First-principles data

RuYF₆ (R3̄m) by r2SCAN => unit cell volume (hexagonal axes, Z = 3) 279.4 Å³
Mg₂Sb₃As (Cm) by PBEsol => unit cell volume 945.8 Å³, number of formula units Z 6
SrOs₂O₆ (P6₃/mcm) by SCAN => volume of the unit cell (18 atoms) 252.2 Å³
AuCu3-type ScIn₃ (Pm3̄m) by r2SCAN => cell volume V 90.64 Å³, number of atoms in the cell 4, volume per atom 22.66 Å³
ErZnPb (F4̄3m) by PBEsol (remark: not the ground state) => conventional cell volume 294.0 Å³, number of formula units Z 4, volume per atom 24.50 Å³
spinel CdCr2S4 (Fd-3m) by revPBE+D3 (remark: D3 may have made this false) => unit cell volume 1044 Å³, number of atoms in the cell 56
GaAlS₃ (Pnma) by r2SCAN => unit cell volume (20 atoms) 417.8 Å³, volume per atom 20.89 Å³
ZrSiO4 (I41/amd) by rigid-ion Morse (force field) => unit-cell volume 262.0 Å³, number of atoms in the cell 24
AgPd₂Au (Cmmm) by PBE => cell volume V 133.9 Å³, number of formula units Z 2
Lu₂Sc₃O₇ (C2/m) by PBE => cell volume V (Z = 2) 282.7 Å³
MgHgS2 (Pmc21) by PBEsol => volume of the conventional unit cell (8 atoms) 191.4 Å³
Cs₂AgVS₄ (Fddd) by PBE => unit cell volume (Z = 8) 2097 Å³
SrReN₃ (Pbcm) by r²SCAN+rVV10 => unit cell volume (20 atoms) 307.8 Å³, volume per atom 15.39 Å³
SrPb₂I₆ (P3̄1m) by r²SCAN+rVV10 => unit cell volume 390.3 Å³, number of atoms in the cell 9, volume per atom 43.37 Å³
LiMgTlF₄ (I4mm) by LDA => volume of the conventional unit cell 199.2 Å³, number of atoms in the cell 14, volume per atom 14.23 Å³
MgTiAgIn (P4mm) by PET-OMat-S (machine-learned potential) => cell volume V (Z = 1) 77.64 Å³
RbMgP (P4/nmm) by PET-OMat-S (machine-learned potential) => unit cell volume 164.6 Å³, number of formula units Z 2
cubic BaMoO₃ by PET-MAD-S 1.6 (machine-learned potential) => unit cell volume (Z = 1) 65.94 Å³, volume per atom 13.19 Å³
SnCdTe₂ (R3m) by LDA => unit-cell volume (hexagonal axes) 455.6 Å³, number of atoms in the cell 12
Pb₂Ir₂O₅ (P4/mmm) by PBEsol => volume of the unit cell 123.4 Å³, number of atoms in the cell 9
Ba12Zr9Mo2O36 (Cmmm) by r2SCAN => cell volume (118 atoms) 1763 Å³
Ba2Mn2Ni2SbAs3 (C2) by PBEsol => conventional cell volume 418.6 Å³, number of formula units Z 2, volume per atom 20.93 Å³
CaCu₄P₂ (R3̄m) by MACE-MPA-0 (machine-learned potential) => unit cell volume (hexagonal axes, 21 atoms) 313.9 Å³, volume per atom 14.95 Å³
Mg₂In₃ (R3̄m) by HISS => cell volume V (hexagonal axes) 359.8 Å³, number of formula units Z 3, volume per atom 23.98 Å³
Hf₉Ni₄Ge (P6₃/mmc) by r2SCAN => unit cell volume (28 atoms) 507.9 Å³
orthorhombic I by RPBE (remark: it relaxed far from the starting structure) => unit cell volume 549.0 Å³, number of atoms in the cell 8, volume per atom 68.62 Å³
InGa₃Sb₄ (Amm2) by PBEsol => cell volume (16 atoms) 481.0 Å³
β-Sn (I41/amd) by PET-MAD-S 1.6 (machine-learned potential) => volume of the unit cell 110.3 Å³, number of atoms in the cell 4
TiTaAl₄ (Amm2) by SevenNet-l3i5 (machine-learned potential) => unit-cell volume (Z = 2) 192.6 Å³, volume per atom 16.05 Å³
ScAu₂Cd (Fm3̄m) by r2SCAN => unit-cell volume (Z = 4) 302.2 Å³
RbLiRhF₆ (P312) by LDA => cell volume (9 atoms) 135.1 Å³
Mg3Y2CuAu (P1) by PBEsol => volume of the conventional unit cell (21 atoms) 475.1 Å³, volume per atom 22.62 Å³